DFT results

[r2SCAN] AlZn2AuTe4 (I-42m): conventional cell volume = 468.5 Å³, number of formula units Z = 2